DFT results

[r²SCAN] ScCu3Zn9 in C2/m: lightness (L*) = 80, a* coordinate in CIELAB color space = 6, CIELAB b* (+ yellow, − blue) = 3, chroma C* = 6
[GGA-PBEsol] Sr2OTe in P4/nmm, 2 GPa: strong-absorption onset (α = 10 μm⁻¹) = 2.972 eV, R(589 nm) = 21.31 %, refractive index at 589 nm = 2.715, k (589 nm) = 0.035, refractive index at 193 nm = 1.749, k (193 nm) = 1.763
[PBEsol+DMFT at 600 K with a fixed double counting, paramagnetic] ZnTi3N in Cmcm: PM-state E_gap (DMFT) = 0.0 eV, mass renormalisation factor within DMFT = 1.18, linear specific-heat coefficient γ (DMFT, per f.u.) = 11.1 mJ/(mol K²), instantaneous local moment (DFT+DMFT) = 1.616 μ_B, long-time local moment from DMFT = 0.15 μ_B
[r²SCAN] AlFe4Ti5 in P4/mmm: Vzz at the Al nucleus = -0.63 ×10²¹ V/m², ηQ(Al) = 0.00, Al quadrupolar coupling magnitude = 2.24 MHz, frequency of the uppermost Al NQR line = 0.673 MHz
[PET-OMat-S (machine-learned potential)] CuPtMg4 in I422: GH = 27.20 GPa, E_Hill = 71.63 GPa, stiffness matrix element C11 = 90.41 GPa, stiffness matrix element C12 = 70.62 GPa, stiffness matrix element C13 = 35.97 GPa, stiffness matrix element C33 = 120.5 GPa
[r²SCAN] Cu5Au6Zn in P2/m: density of electronic states at εF = 0.29 per eV per atom
[r²SCAN] Al2SrSi2 in P-3m1: lattice vibrational free energy at 50 K = 43 meV per atom, lattice vibrational free energy at 100 K = 41 meV per atom, lattice vibrational free energy at 200 K = 28 meV per atom, lattice vibrational free energy at 298 K = 5 meV per atom, lattice vibrational free energy at 600 K = -106 meV per atom, lattice vibrational free energy at 1000 K = -311 meV per atom
[r2SCAN with HSE06 band edges] VSr2N3 in C2/c, native N interstitial, in the growth environment that most promotes this defect (remark: further charges may be stable): energy of formation for net charge +3 with the electron chemical potential at the VBM = 0.74 eV, energy of formation for net charge +1 with the electron chemical potential at the VBM = 1.10 eV, energy of formation for net charge 0 with the electron chemical potential at the VBM = 2.01 eV, energy of formation for net charge -1 with the electron chemical potential at the VBM = 3.98 eV
[HSE06] WSr2O5 in P1: atomic volume = 17 Å^3/atom
[r2SCAN+rVV10] δ-Ni2Si (100) on orthorhombic Si2CN4 (100) (remark: this method failed a lab check: work of separation): separation work = 1.67 J/m²
[r²SCAN] palladium monotelluride (PdTe) in R3m: unscreened plasma frequency = 3.68 eV, RMS Fermi velocity = 5.31 ×10⁵ m/s, bulk resistivity × electron mean free path = 21.0 ×10⁻¹⁶ Ω m², smallest principal plasma frequency = 2.55 eV, maximum plasma frequency = 5.26 eV, resistivity–mean free path product along the best axis = 11.5 ×10⁻¹⁶ Ω m²
[r2SCAN+U] Fe7Ba7F34 in C2/m: Pugh ratio (K/G) = 2.28, longitudinal sound velocity vL = 4.47 km/s, transverse sound velocity = 2.35 km/s, average speed of sound = 2.63 km/s, ΘD = 316 K, κ_min = 0.83 W/(m K)
[r2SCAN+rVV10] Sr2CaLaS4 in P2/m: Vzz at the Ca nucleus = -0.21 ×10²¹ V/m², ηQ(Ca) = 0.72, Ca quadrupolar coupling magnitude = 0.208 MHz, frequency of the uppermost Ca NQR line = 0.042 MHz, Vzz at the La nucleus = 1.49 ×10²¹ V/m², ηQ(La) = 0.88
[HSE06] Rb3ClBr2 in P-3m1: atomic volume = 40 Å^3/atom
[r2SCAN+rVV10] MgYKCl6 in P-31c: Vzz at the K nucleus = -0.36 ×10²¹ V/m², ηQ(K) = 0.00, K quadrupolar coupling magnitude = 0.520 MHz, frequency of the uppermost K NQR line = 0.260 MHz, Vzz at the Y nucleus = 1.46 ×10²¹ V/m², ηQ(Y) = 0.00
[r2SCAN+rVV10] Cs2Pt3NpS6 in Fmmm: Cs 5p orbital occupancy per atom = 6.0, occupied Cs 5p band center relative to the valence band maximum = -7.98 eV, Pt 5d orbital occupancy per atom = 8.6, occupied Pt 5d band center relative to the valence band maximum = -2.61 eV, Np 6d orbital occupancy per atom = 2.4, Np 5f orbital occupancy per atom = 3.9